Calculated properties

With AM05, we obtain for RDP (rubidium dihydrogen phosphate) (I-42d, no. 122) a volume of the conventional unit cell of 433.0 Å³ and a number of atoms in the cell of 32.
With HSE12, we obtain for MnNi3Ga2 (P-3m1, no. 164) (remark: doubtful) a volume of the conventional unit cell of 75.29 Å³ and a number of atoms in the cell of 6.
Calculations on Hf2Nb2Al3 (P6/mmm) with mBEEF yield a volume of the conventional unit cell (7 atoms) of 122.4 Å³ and a volume per atom of 17.48 Å³.
With DFT (PBE), we obtain for wurtzite cadmium telluride a volume of the conventional unit cell of 147.3 Å³ and a number of atoms in the cell of 4.
With vdW-DF-cx, we obtain for CsYHgSe3 (Cmcm, no. 63) a volume of the conventional unit cell of 728.7 Å³ and a number of atoms in the cell of 24.
Calculations on Sc2AuO2 (I4/mmm) with OFR2 yield a volume of the conventional unit cell of 144.2 Å³ and a number of formula units Z of 2.
With DFT (r2SCAN), we obtain for PtNi2Al (I-4m2, no. 119) a volume of the conventional unit cell (8 atoms) of 99.21 Å³.
Calculations on LiScAuAl (F-43m, no. 216) with DFT-LDA yield a volume of the conventional unit cell of 250.8 Å³ and a number of formula units Z of 4.
With r2SCAN+rVV10, we obtain for InGaP2S8 (P222) a volume of the conventional unit cell of 323.5 Å³ and a number of formula units Z of 1.
With GAM, we obtain for Ni2PdSi2 (P4/mbm, no. 127) a volume of the conventional unit cell (10 atoms) of 116.0 Å³.
With PET-OMat-S (machine-learned potential), we obtain for Co3Ge2 (P-6m2, no. 187) a volume of the conventional unit cell (5 atoms) of 65.03 Å³.
With DFT-LDA, we obtain for AgInAl3 (I4mm, no. 107) a volume of the conventional unit cell (Z = 2) of 187.6 Å³ and a volume per atom of 18.76 Å³.